First-principles data

Within r2SCAN + SOC, MoYB$_{4}$ (Pbam, #55) (remark: The undoped crystal's own electrons and holes change the coefficient by 10 μV/K or more up to 10¹⁸ per cm³ at 300 K, up to 10¹⁹ at 600 K and up to 10²⁰ at 900 K, and the second set's often at heavier doping and lower temperature too. Those values, of which some even have their sign reversed, hang on the gap, and on giving electrons and holes the same relaxation time. r2SCAN usually makes a gap too narrow. HSE06 gives these bands a gap of 0.54 eV) is found to have an intrinsic S at 300 K of 47 uV/K, an intrinsic S at 600 K of 9 uV/K and an intrinsic S at 900 K of -14 uV/K.